r²SCAN+rVV10 gives tetragonal SeO₂(100) covered by cubic Mo(110) a shortest distance across of 1.89 Å and an interface dipole of -1.93 eV.
DFT (r2SCAN) gives Zr₅CuSb₃ (space group #193) a density of 7.86 g/cm³, an energy above competing phases of -60 meV/atom, a cohesive energy of 5.22 eV/atom and a states at Fermi level of 0.48 per eV per atom.
PBEsol+D3(BJ) gives ordered Rb₀.₅Na₀.₅MgSb (space group #99) a formation energy of -0.6 eV per atom.
r²SCAN+U predicts that MgMn₄O₈ (space group #166) has an other spins edge below the valence band top of 1.58 eV and an other spins edge above the conduction band bottom of 0.52 eV.
AM05 gives Ta₃Mo₅ (space group #123) a density of states within about 0.2 eV of the Fermi level of 0.473 states/eV per atom.
r²SCAN+rVV10 gives C16H15IN2 (space group P-1) an energy above hull of 173 meV/atom, a cohesive energy of 5.02 eV/atom, a density of 1.73 g/cm³ and a formation energy with spin-orbit coupling of -0.033 eV/atom.
r²SCAN+U gives RaPuCl₆ (space group #148) an energy above hull of 21 meV/atom and a density of 4.15 g/cm³.
r²SCAN+rVV10 gives HfSnTe₄ (space group #36) an energy above hull of 22 meV/atom, a cohesive energy of 3.93 eV/atom, a density of 7.05 g/cm³ and a formation energy with spin-orbit coupling of -0.560 eV/atom.